DFT results

Task: estimate the r2SCAN meta-GGA result for Mg2TaNb3N6 (space group C2/m).
Answer: Im ε_inter at ħω = 0.5 eV 52, Im ε_inter at ħω = 0.75 eV 50, Im ε_inter at ħω = 1 eV 43, Im ε_inter at ħω = 1.25 eV 34, Im ε_inter at ħω = 1.5 eV 23 and Im ε_inter at ħω = 2 eV 17

Q: What does r²SCAN+rVV10 give for orthorhombic PdBa3As2 (space group Pnma)?
A: The electron band mass is 0.57 m_e.

Task: estimate the r2SCAN meta-GGA result for rhombohedral Th2Fe7 (space group R-3m).
Answer: plasma frequency 2.71 eV, square root of the mean-square Fermi velocity 2.43 ×10⁵ m/s, ρλ 18.3 ×10⁻¹⁶ Ω m², smallest principal plasma frequency 2.44 eV, plasma frequency along the direction where it is highest 2.84 eV and ρλ product along the best axis 16.0 ×10⁻¹⁶ Ω m²

Q: What does r2SCAN meta-GGA give for a self-trapped electron polaron in tetragonal Ge3O4 (space group P42/mbc)?
A: The trapping energy is 0.01 eV, the level position below the CBM is 1.56 eV and the structural distortion energy ΔE_dist is 1.55 eV.